Simulation summary

| compound | space group | functional | result |
|---|---|---|---|
| Re3Ir4 | P6_3/m, hexagonal | r²SCAN | volume of the unit cell (Z = 2) 200.2 Å³; volume per atom 14.30 Å³ |
| CsPbGeO3F | P-6m2, hexagonal | SevenNet-l3i5 (machine-learned potential) | volume of the conventional unit cell (Z = 1) 154.1 Å³; volume per atom 22.02 Å³ |
| W3Ge | Pm-3n, cubic | HSE06 | cell volume V 121.4 Å³; number of atoms in the cell 8 |
| In4P3Sb | Pmm2 | PET-OMat-S (machine-learned potential) | unit-cell volume 229.8 Å³; number of atoms in the cell 8 |
| Mg3Mo2Al18 | Fd-3m, cubic | r²SCAN | cell volume V (Z = 8) 3089 Å³ |
| Y2Mn2Co15 | P6_3/mmc, hexagonal | r²SCAN | unit cell volume 488.3 Å³; number of atoms in the cell 38 |
| VW | Cmmm | PBE | cell volume 59.38 Å³; number of atoms in the cell 4 |
| CaLaCu2As2 | P-3m1 | r²SCAN+rVV10 | volume of the conventional unit cell (Z = 1) 122.5 Å³; volume per atom 20.42 Å³ |
| D024 ZrPt3 | P63/mmc | r²SCAN | conventional cell volume (Z = 4) 260.5 Å³ |
| ZrTiNb2N4 | R3m | PET-OMat-S (machine-learned potential) | unit cell volume (hexagonal axes) 263.2 Å³; number of formula units Z 3 |
| BaAuBi | P6_3/mmc, hexagonal | HSE06 | unit cell volume 198.3 Å³; number of formula units Z 2 |
| LaTaO4 | P2/c, monoclinic | PBE | unit cell volume 168.8 Å³; number of formula units Z 2; volume per atom 14.06 Å³ |